With r2SCANh, we obtain for RbCoF3 [Pm-3m, cubic] (remark: the highest polar mode's) a zone-center TO phonon frequency of 391 1/cm.
With r2SCAN+U, we obtain for BaNi(SO4)2 [C2/m, monoclinic] (at 300 kelvin) a volumetric heat capacity at constant volume of 2.01 MJ/(m³ K).
With r2SCAN with spin–orbit coupling, we obtain for Cs2RbLuF6 [Fm-3m] a valence-band spin splitting of 0.00 meV, a linear-in-k valence-band spin-splitting parameter of 0.00 eV Å, a spin-orbit-induced spin splitting in the conduction band of 0.00 meV and a conduction-band spin-splitting coefficient α of 0.00 eV Å.
Calculations on Ba2AlGe3 [Fmmm, orthorhombic] with r2SCAN yield a formation energy of -0.54 eV/atom.
With r2SCAN, we obtain for K2TeO4 [Fddd, orthorhombic] an effective electron mass in the b direction of 0.65 m₀, a me* along a of 0.66 m₀ and an electron effective mass me* along the c direction of 0.69 m₀.
Calculations on antisite Te on the Al sublattice in chalcopyrite AgAlTe2 (at the allowed chemical potentials that minimize its formation energy) with r2SCAN+rVV10 with HSE06 band edges yield a defect formation energy at mid-gap of 1.47 eV.
With PBEsol, we obtain for Ag2PO4 [Fddd, orthorhombic] a unit-cell parameter a of 5.275 Å, a unit cell dimension b of 11.78 Å, a unit-cell parameter c of 11.81 Å, a crystallographic density Dx of 5.623 g/cm3, an average nearest-neighbor distance of 1.712 Å and a shortest nearest-neighbor distance of 1.552 Å.
With r2SCAN+rVV10, we obtain for YMg2Bi2 [P-3m1, trigonal] a reflectance at a wavelength of 450 nm of 39 %, a reflectance at a wavelength of 550 nm of 40 %, a reflectance at a wavelength of 633 nm of 39 % and a reflectance at a wavelength of 650 nm of 39 %.
Calculations on Ca10(AsO4)6Se [P-3, trigonal] with r2SCAN yield a mean vibrational wavenumber of the Ca sublattice of 202 1/cm, a mean vibrational wavenumber of the As sublattice of 332 1/cm, a mean vibrational wavenumber of the O sublattice of 446 1/cm and a mean vibrational wavenumber of the Se sublattice of 117 1/cm.
Calculations on C on O's site in tetragonal LaOF [P4/nmm] with r2SCAN with HSE06 band edges yield a no. of unpaired electrons for defect charge +4 of 0.00, a no. of unpaired electrons for defect charge +1 of 1, a no. of unpaired electrons for defect charge 0 of 0.00, a no. of unpaired electrons for defect charge -1 of 1 and a no. of unpaired electrons for defect charge -2 of 0.00.
Calculations on Re2Fe3Al4 [C2/m, monoclinic] with r2SCAN yield a largest atom-resolved magnetic moment of 2.64 μB, a μ_0M_s of 0.26 T, a magnitude of the spin polarization at the Fermi level of 6 % and an energy by which FM order is favored over the best competing order of -16 meV per magnetic atom.
Calculations on RbNiPu2Se4 [Cmcm, orthorhombic] with r2SCAN+rVV10 yield a Rb 4p orbital occupancy per atom of 6.0, an occupied Rb 4p band center relative to the Fermi level of -11.47 eV, a Ni 3d orbital occupancy per atom of 8.8, an occupied Ni 3d band center relative to the Fermi level of -1.87 eV, a Pu 6d orbital occupancy per atom of 2.1 and a Pu 5f orbital occupancy per atom of 5.4.
With r2SCAN, we obtain for 4H-ZnS (remark: signs depend on the cell's orientation) a piezoelectric strain coefficient d15 of -3.0 pC/N, a piezoelectric strain coefficient d31 of -1.0 pC/N and a piezoelectric strain coefficient d33 of 1.7 pC/N.
With r2SCAN+rVV10, we obtain for C14H14Cl2CuN2O [P21] a mean N Bader volume of 13.2 Å^3, a mean H Bader volume of 5.8 Å^3, a mean Cu Bader volume of 10.9 Å^3, a mean C Bader volume of 10.4 Å^3, a mean O Bader volume of 15.9 Å^3 and a mean Cl Bader volume of 31.2 Å^3.
Calculations on In on the Pd site (11-fold site) in Pd2Si [P31m, trigonal] (site fraction 1/18) with LDA (remark: doubtful: it includes the strain energy of another functional's geometry) yield a substitutional energy of 1.57 eV.
With HSE06 with spin–orbit coupling, we obtain for negative charge carriers (e⁻) in Na2ZnGe [Cmcm, orthorhombic] a Seebeck coefficient (1e+18 cm⁻³ doping, 300 K) of -25 μV K⁻¹, a Seebeck coefficient (1e+19 cm⁻³ doping, 300 K) of -40 μV K⁻¹, a Seebeck coefficient (1e+20 cm⁻³ doping, 300 K) of -87 μV K⁻¹ and a Seebeck coefficient (1e+21 cm⁻³ doping, 300 K) of -34 μV K⁻¹.